DFT results

Zr₃Ge (P4₂/n, tetragonal), absolute temperature 300 K / r2SCAN (remark: metallic, and in good metals electrons carry most of the heat; the lattice part leaves out scattering by electrons, so may be too high) / lattice thermal conductivity κ_L of an individual 100 nm crystallite along the a axis: 2.5 W/mK / intragranular κ_lat along the b axis (grain size 100 nm): 2.5 W/mK / intragranular κ_lat along the c axis (grain size 100 nm): 3.5 W/mK
Co3Rh2PtNi2 (Cm) / r2SCAN / density: 11.71 g/cc / mean nearest-neighbour (NN) spacing: 2.507 Å / unit-cell parameter a: 16.90 Å / length of lattice vector b: 2.653 Å / lattice constant c: 4.397 Å / lattice angle β of the conventional cell: 91.98 deg
melt-quenched amorphous Si₃₆.₃₆N₁₈.₁₈O₄₅.₄₅, fluorine at the nitrogen position (FN), arithmetic mean over sites / HSE06 (remark: this method failed its lab check in oxides; a learned potential made the glass; HSE06 spreads holes too much in silica; only 2 of 6 sites gave a value) / effective correlation energy U for charge state +1: -1.07 eV
MoCu (P4/mmm), (110) surface, 3.6 Å film / LDA / calculated band-gap energy: 0.00 eV
ordered In₀.₆Al₀.₄P₀.₂Sb₀.₈ (R3m, rhombohedral), ε_biax = +3% in the (0001) plane, all other strains zero / GAM / wavenumber of the lowest-lying optical phonon at the Brillouin zone centre (negative if imaginary): 26.55 cm-1
VWN₂ (P3m1, trigonal), neutral tungsten-site vacancy (v(W)) (site 3 of 3), 48-atom host supercell / PBEsol / density of states within about 0.4 eV of the Fermi energy: 0.356 states/eV per atom
LaGaGe (Cc, monoclinic) / r2SCAN / plasma energy: 2.07 eV / r.m.s. Fermi speed: 4.56 ×10⁵ m/s / electrical resistivity times electron MFP: 56.5 ×10⁻¹⁶ Ω m² / minimum unscreened plasma frequency: 1.97 eV / largest principal plasma frequency: 2.17 eV / ρ × λ (best axis): 51.8 ×10⁻¹⁶ Ω m²
Ag₃Al₇ (P1̄, triclinic) / r2SCAN / DOS(E_F): 0.31 per eV per atom
PtCuAl6 (Pmmm), neutral Cu vacancy, 32-atom cell / r2SCAN / density of states within about 0.4 eV of the Fermi energy: 0.364 states/eV per atom
DyNi₂P₂ (I4/mmm, tetragonal) / r2SCAN / elastic shear modulus: 93.0 GPa / elastic modulus (E): 234 GPa / Poisson's ratio: 0.26 / density: 8.20 g/cc / incompressibility K: 160 GPa / universal elastic anisotropy index: 0.30
BaZnGa₂Cd (I4̄m2, tetragonal) / SOGGA / density of states within about 0.2 eV of the Fermi energy: 0.405 states/eV per atom
K₂Hf₂S₅ (C2/c, monoclinic) / r2SCAN+rVV10 / energy above hull (E_hull): 50 meV/atom / atomisation energy per atom: 5.13 eV/atom / density: 4.25 g/cc / formation enthalpy with spin-orbit coupling: -1.728 eV/atom
La2ScInO6 (P21/c), holes / r2SCAN + SOC / absolute Seebeck coefficient S(T = 300 K) at doping level N = 1e+18 cm⁻³: 531 uV/K / absolute Seebeck coefficient S(T = 300 K) at doping level N = 1e+19 cm⁻³: 335 uV/K / absolute Seebeck coefficient S(T = 300 K) at doping level N = 1e+20 cm⁻³: 162 uV/K / absolute Seebeck coefficient S(T = 300 K) at doping level N = 1e+21 cm⁻³: 87 uV/K
Bi₂Se₃ (C2/m, monoclinic), n-type carriers / HSE06 + SOC / absolute Seebeck coefficient S(T = 900 K) at doping level N = 1e+18 cm⁻³: -227 uV/K / absolute Seebeck coefficient S(T = 900 K) at doping level N = 1e+19 cm⁻³: -305 uV/K / absolute Seebeck coefficient S(T = 900 K) at doping level N = 1e+20 cm⁻³: -154 uV/K
ordered SrPd₂Sn₀.₅Ge₁.₅ (P4̄m2, tetragonal) / r2SCAN / Pd 4d PDOS per atom integrated over occupied states: 9.3 / mean energy of the filled palladium 4d states measured from the Fermi level: -3.44 eV / Sn 5s PDOS per atom integrated over occupied states: 1.5 / mean energy of the filled tin 5s states measured from the Fermi level: -7.47 eV / Sn 5p PDOS per atom integrated over occupied states: 2.8 / mean energy of the filled tin 5p states measured from the Fermi level: -3.01 eV
TiAgAl₂ (100) (I4̄m2, tetragonal), film thickness 3.9 Å / HSE12 (remark: doubtful: it includes the strain energy of another functional's geometry) / surface formation energy: 1.69 J/m2